Formula, Symmetry, Method, Remark, Result
FeErC₂, "Amm2, orthorhombic", SOGGA11, -, unit-cell volume 99.26 Å³; number of formula units Z 2
B₄P₂BiSb, "P4̄m2, tetragonal", rev-vdW-DF2, -, unit-cell volume (8 atoms) 123.4 Å³
fergusonite lanthanum orthoniobate, -, DFT-r2SCAN, -, unit-cell volume (Z = 4) 335.8 Å³
NiLaSi, "I4₁md, tetragonal", WC, -, unit-cell volume (12 atoms) 236.4 Å³
W₃TaS₇Se, "P3m1, trigonal", rev-vdW-DF2, -, unit-cell volume (Z = 1) 223.5 Å³
Ta3NbRu4, I4/mmm, DFT-PBEsol, -, unit-cell volume 250.2 Å³; number of formula units Z 2
Cr₂Sc₅B₂C₅, "Cmmm, orthorhombic", DFT-PBE, -, unit-cell volume 342.7 Å³; number of atoms in the cell 28; volume per atom 12.24 Å³
AgCoGe₂, "Pmc2₁, orthorhombic", DFT-PBEsol, -, unit-cell volume (8 atoms) 121.1 Å³
AgTiHf, "I4mm, tetragonal", DFT-PBEsol, -, unit-cell volume (Z = 2) 109.2 Å³
ZnIn₂Zr₃, "P4/mmm, tetragonal", DFT (LDA), -, unit-cell volume (6 atoms) 117.2 Å³
PtWTa₂, "Ama2, orthorhombic", EAM (force field), -, unit-cell volume 279.5 Å³; number of atoms in the cell 16; volume per atom 17.47 Å³
ScYGe₂O₇, "C2, monoclinic", DFT-r2SCAN, -, unit-cell volume 288.2 Å³; number of formula units Z 2
CsAgTe, P-6m2, DFT-r2SCAN, -, unit-cell volume 113.5 Å³; number of atoms in the cell 3; volume per atom 37.84 Å³
BiCdBaH, "P3m1, trigonal", DFT-PBEsol, -, unit-cell volume (Z = 1) 103.7 Å³
Rb2K3AuAs2, P63/mmc, DFT-r2SCAN, -, unit-cell volume (Z = 2) 576.2 Å³; volume per atom 36.01 Å³
In₆Se, "R3̄m, rhombohedral", DFT-r2SCAN, -, "unit-cell volume (hexagonal axes, 42 atoms) 1424 Å³"
V₂SrAs₂O₈, "P4bm, tetragonal", r²SCAN+U, -, unit-cell volume 353.9 Å³; number of atoms in the cell 26
SnNi₄Zr, "F4̄3m, cubic", MS-B86bl, -, unit-cell volume (Z = 4) 323.2 Å³
TiAgZn6, P4/mmm, DFT-r2SCAN, -, unit-cell volume 118.1 Å³; number of atoms in the cell 8; volume per atom 14.76 Å³
HfNa₄Te₄, "I4̄2m, tetragonal", r²SCAN+rVV10, -, unit-cell volume 679.3 Å³; number of formula units Z 2; volume per atom 37.74 Å³
CuTaGe, "P6₃/mmc, hexagonal", DFT-HSE06, -, unit-cell volume (Z = 2) 88.22 Å³
CrZr₄C₂N₃, "I4mm, tetragonal", DFT-r2SCAN, not the ground state; doubtful, unit-cell volume 238.6 Å³; number of atoms in the cell 20
YMoSbO7, P-1, r²SCAN+rVV10, -, unit-cell volume 489.2 Å³; number of formula units Z 4
La3Ir3Si2, Pnma, DFT-r2SCAN, -, unit-cell volume (Z = 4) 693.8 Å³
Sc₂MgS₃, "Pnma, orthorhombic", DFT-r2SCAN, -, unit-cell volume 424.6 Å³; number of atoms in the cell 24
LuSeCl, F-43m, DFT-PBEsol, -, unit-cell volume (Z = 4) 286.1 Å³
GaAlAu₂Se₄, "I4̄, tetragonal", DFT-r2SCAN, -, unit-cell volume 389.6 Å³; number of formula units Z 2
Sc₂GeAs, "R3̄m, rhombohedral", DFT-r2SCAN, -, "unit-cell volume (hexagonal axes, Z = 3) 248.6 Å³; volume per atom 20.72 Å³"
V₆CsSb₆, "C2/m, monoclinic", r²SCAN+rVV10, -, unit-cell volume (Z = 2) 605.5 Å³
Ta₅Se₄, "I4/m, tetragonal", PET-OMAD-S (machine-learned potential), -, unit-cell volume (Z = 2) 324.5 Å³
AgPtBa₆, "Amm2, orthorhombic", DFT-HSE06, -, unit-cell volume (16 atoms) 788.8 Å³
Ti8Mo2NiPd, I4/mmm, DFT-r2SCAN, -, unit-cell volume (24 atoms) 376.3 Å³